Task: estimate the PBEsol result for VTi3Si3Ge in Pm.
Answer: conventional cell volume 113.3 Å³ and number of formula units Z 1

Q: What does optB86b-vdW give for CsLaAc4Bi4S2 in P-3m1?
A: The unit-cell volume (Z = 1) is 450.0 Å³.

Task: estimate the r2SCAN+rVV10 result for BaGa₄Se₇ (BGSe) in No. 31.
Answer: volume of the conventional unit cell (24 atoms) 622.6 Å³ and volume per atom 25.94 Å³

Task: estimate the r2SCAN result for RaNiO₃ in No. 99.
Answer: unit cell volume 63.50 Å³ and number of formula units Z 1

Task: estimate the r2SCAN result for SrCu₂RhN₃ in No. 36.
Answer: cell volume V 408.5 Å³ and number of formula units Z 4

Q: What does HSE06 give for HfZr₄Cu in No. 123?
A: The conventional cell volume (6 atoms) is 128.0 Å³ and the volume per atom is 21.34 Å³.

Task: estimate the r2SCAN result for Ta₃CN₂ in No. 189.
Answer: conventional cell volume (Z = 1) 65.82 Å³

Q: What does r2SCAN give for Fr6H2BrF3 in Cm?
A: The conventional cell volume is 829.1 Å³ and the number of formula units Z is 2.